According to r2SCAN meta-GGA, a (11-26) slab of CuMg2Ni3 in R-3m (no spin) has a surface energy of 1.81 J/m2.
According to r2SCAN+U, Ba2YFeO5 in P21/c (at 300 K) has a lattice thermal conductivity (a) of 1.9 W/(m K), a lattice thermal conductivity (b) of 2.1 W/(m K) and a lattice thermal conductivity (c) of 1.8 W/(m K).
At the r2SCAN+rVV10 level, the (111) surface of KNH2 in P21/m (ending in H over N) shows an outer atoms move out from slab middle (H) of -0.04 Å.
At the PET-OMat-S (machine-learned potential) level, CdHgTe4Zn2 in P-4m2 shows a lowest optical phonon at the zone centre (negative if imaginary) of 27.77 cm⁻¹, a mean lattice thermal conductivity at 300 K of 2.063 W/(m K), a lattice thermal conductivity across the c axis at 300 K of 2.392 W/(m K), a lattice thermal conductivity along the c axis at 300 K of 1.407 W/(m K) and a mean lattice thermal conductivity at 300 K with a single isotope of each element of 2.088 W/(m K).
According to r2SCAN+rVV10, C7H4OBr2 in P2_1/m has a mean Bader basin volume (C) of 10.0 Å³, a mean Bader basin volume (H) of 5.8 Å³, a mean Bader basin volume (O) of 16.0 Å³ and a mean Bader basin volume (Br) of 32.9 Å³.
At the r2SCAN+SOC level, the (100) surface of Y4SiSe3 in I4/mmm (8.6 Å film) (remark: doubtful) shows a density of states within about 0.2 eV of the Fermi level of 0.314 states/eV per atom.
At the r2SCAN meta-GGA level, BiO4Y in P2_1/c (at 600 K) shows a lattice thermal conductivity of 1.6 W/(m K), an isotopically pure lattice thermal conductivity of 1.6 W/(m K), a lattice thermal conductivity in 100 nm grains of 1.4 W/(m K), a lattice thermal diffusivity of 0.56 mm²/s, an isochoric heat capacity of 2.90 MJ/(m³ K) and a heat capacity weighted anharmonic linewidth percent of frequency of 5.6.
At the r2SCAN+rVV10 level, Li2Se(110)/Ba2BiSbO6(11-20) shows a work of separation of 0.769 J/m², a shortest distance across of 1.86 Å and an interface dipole of 0.636 eV.
According to r2SCAN+rVV10 with HSE06 band edges, Te on Se's site in Al2TeSe2 in I41md (in the growth that favours it most) (remark: further charges may be stable) has a formation energy with Fermi level at valence band top (charge -4) of 13.21 eV.
According to r2SCAN meta-GGA, Sc6Se5 in C2/m has a permittivity at 633 nm (ε1) of -6.1 and a permittivity at 633 nm (ε2) of 7.1.
At the r2SCAN+rVV10 level, AlLa3MnSe7 in P6_3 shows a largest spin moment within a sphere of 4.32 μB, a mean spin splitting in the top 1 eV of filled states of 0.029 eV, a mean spin splitting in the bottom 1 eV of empty states of 0.007 eV and a best other order less best altermagnet of 0.1 meV per magnetic atom.
According to r2SCAN+U, K4O12PdPu3 in Im-3m has a site moments (Pd) of 1.06 μB and a site moments (Pu) of 2.19 μB.
According to r2SCAN+rVV10, AgBr6V in R-3 has an energy above hull of 40 meV/atom, a cohesive energy of 2.78 eV/atom and a density of 5.10 g/cm³.
At the r2SCAN meta-GGA level, the (11-20) surface of Nd3CuSnS7 in P63 (ending in Nd over half a plane of Nd and 2 S, from the bulk band edges) (remark: 4f levels left out) shows a surface electron affinity of 2.08 eV.
According to r2SCAN meta-GGA, Nb2S4Sr in Pbcm has an electrons per atom (filled shells, Nb 4d) of 4.2, an electrons per atom (filled shells, S 3p) of 4.7 and a band centre from the valence band top (filled shells, S 3p) of -4.39 eV.
According to r2SCAN meta-GGA, Ba2CrH6 in Fm-3m has a states at the Fermi level of 0.30 per eV per atom.
At the r2SCAN meta-GGA level, CaPd3B in Cmcm shows a plasma frequency of 3.73 eV, a rms Fermi velocity of 4.11 ×10⁵ m/s, a resistivity times mean free path of 16.0 ×10⁻¹⁶ Ω m², a lowest plasma frequency of 2.78 eV, a highest plasma frequency of 4.19 eV and a resistivity times mean free path along best axis of 12.3 ×10⁻¹⁶ Ω m².
At the HSE06 + spin-orbit coupling level, the interface of Al0.5625Ga0.4375As0.3125Sb0.6875 with In0.1875Al0.3125Ga0.5Sb, strained to InAs (001) shows a hole barrier from the first layer into the second of -0.285 eV, a calculated first layer's gap of 1.095 eV and a calculated second layer's gap of 0.923 eV.
At the r2SCAN meta-GGA level, AgAuGa8 in C222 shows a reflectance at 589 nm of 79.46 %, a refractive index at 589 nm of 2.336, an extinction coefficient at 589 nm of 5.862, a refractive index at 193 nm of 0.554 and an extinction coefficient at 193 nm of 1.894.
At the DFT (PBEsol) level, Li8LuScTe13Ti4 in P3m1 shows a density of 5.60 g/cm³, an energy above competing phases of 66 meV/atom and a states at Fermi level of 0.26 per eV per atom.
According to PET-OMat-S (machine-learned potential), AsCaLi2P in Fmm2 (Fmm2 order) has a transverse speed of sound in a polycrystal of 2.958 km/s and an elastic Debye temperature of 372.8 K.
At the r2SCAN with HSE06 band edges level, a niobium self-interstitial in fergusonite LaNbO4 shows a unpaired electrons (charge -1) of 0.00.
At the r2SCAN meta-GGA level, Fe6HfP4 in P-6m2 shows a formation energy of -0.51 eV/atom.
At the r2SCAN+rVV10 level, Cs2HfLa2S6 in C2/m shows a mean Bader basin volume (Cs) of 38.0 Å³, a mean Bader basin volume (La) of 21.4 Å³, a mean Bader basin volume (Hf) of 12.6 Å³ and a mean Bader basin volume (S) of 33.7 Å³.